Formula, Space group, Method, Remark, Result
C4H4N2O10V4Zn, Cmcm, r2SCAN+rVV10, -, volume of the conventional unit cell 1127 Å³; number of formula units Z 4
Zr3Pb2N2, "P-3m1, No. 164", r2SCAN, -, volume of the conventional unit cell 134.3 Å³; number of atoms in the cell 7; volume per atom 19.18 Å³
Cd2Hg2SeS3, "C2, No. 5", PET-MAD-S 1.6 (machine-learned potential), -, volume of the conventional unit cell 426.0 Å³; number of atoms in the cell 16; volume per atom 26.63 Å³
anatase TiO2, I41/amd, PET-OMat-S (machine-learned potential), -, volume of the conventional unit cell (Z = 4) 140.7 Å³
Ti4NbN5, "I4/m, No. 87", r2SCAN, -, volume of the conventional unit cell 195.0 Å³; number of atoms in the cell 20; volume per atom 9.750 Å³
Mg8In3, "C2/m, No. 12", PBEsol, -, volume of the conventional unit cell (22 atoms) 489.3 Å³
AuInO2, "R-3m, No. 166", BEEF-vdW, -, "volume of the conventional unit cell (hexagonal axes, Z = 3) 187.2 Å³; volume per atom 15.60 Å³"
2H-AgInO2, P63/mmc, PBE, -, volume of the conventional unit cell 122.7 Å³; number of atoms in the cell 8; volume per atom 15.34 Å³
In4W8O27, "Cmm2, No. 35", B3LYP, -, volume of the conventional unit cell 1150 Å³; number of atoms in the cell 78
PbSe, P63mc, optPBE-vdW, -, volume of the conventional unit cell 272.6 Å³; number of formula units Z 4; volume per atom 34.08 Å³
NdSm3Cu2O8, "P4mm, No. 99", r2SCAN, -, volume of the conventional unit cell 185.1 Å³; number of atoms in the cell 14
TaW2Mo13, "P4/mmm, No. 123", r2SCAN+SOC, -, volume of the conventional unit cell 252.6 Å³; number of atoms in the cell 16
AgAsP3Br, "P2_1, No. 4", r2SCAN, -, volume of the conventional unit cell 284.2 Å³; number of formula units Z 2
GeSiO4, "P-3m1, No. 164", MACE-MPA-0 (machine-learned potential), -, volume of the conventional unit cell (12 atoms) 230.1 Å³; volume per atom 19.17 Å³
La2AgSBr5, "Cm, No. 8", r2SCAN, -, volume of the conventional unit cell 551.7 Å³; number of atoms in the cell 18; volume per atom 30.65 Å³
BaSrLuBiO6, "F-43m, No. 216", r2SCANh+SOC, -, volume of the conventional unit cell (40 atoms) 603.2 Å³
Cs2SnSb2, Ibam, r2SCAN+rVV10, -, volume of the conventional unit cell 929.2 Å³; number of atoms in the cell 20
Li4LaTe3, "R-3m, No. 166", PBE, -, "volume of the conventional unit cell (hexagonal axes, 24 atoms) 617.8 Å³; volume per atom 25.74 Å³"
rock-salt strontium telluride, "Fm-3m, No. 225", PBEsol, -, volume of the conventional unit cell (8 atoms) 288.3 Å³
silicon disulfide, "P4_2/nmc, No. 137", r2SCAN+rVV10, -, volume of the conventional unit cell (Z = 2) 124.7 Å³
BaAsF, "C2/m, No. 12", r2SCAN, -, volume of the conventional unit cell 296.2 Å³; number of atoms in the cell 12
K2SnAs2Se6, P-3, r2SCAN+rVV10, -, volume of the conventional unit cell (11 atoms) 315.9 Å³
Sr2Au2Bi, "P4/mbm, No. 127", PBEsol, -, volume of the conventional unit cell (Z = 2) 275.8 Å³
Ni3GaN, "Pm-3m, No. 221", PBE, -, volume of the conventional unit cell (Z = 1) 54.17 Å³
Sc3CoIn2, "P4/mmm, No. 123", r2SCAN, -, volume of the conventional unit cell (Z = 1) 121.0 Å³
MgAg2SiTe4, "I-42m, No. 121", PET-OMAD-S (machine-learned potential), -, volume of the conventional unit cell 489.5 Å³; number of formula units Z 2
Zn3Sn, "I4/mmm, No. 139", r2SCAN, -, volume of the conventional unit cell (Z = 2) 141.3 Å³
AgAlP2Se6, C2, HSE06+D3, -, volume of the conventional unit cell 444.4 Å³; number of atoms in the cell 20; volume per atom 22.22 Å³
Rh3Co4Ru, "Cm, No. 8", r2SCAN, doubtful, volume of the conventional unit cell 203.3 Å³; number of formula units Z 2; volume per atom 12.71 Å³
RbO3Br, R3m, PBEsol, -, "volume of the conventional unit cell (hexagonal axes, Z = 3) 266.3 Å³"
PdZrWSe6, "Cm, No. 8", r2SCAN+D3(BJ), -, volume of the conventional unit cell (18 atoms) 397.8 Å³
Re7Os2B3, "P-6m2, No. 187", r2SCAN, -, volume of the conventional unit cell 150.2 Å³; number of atoms in the cell 12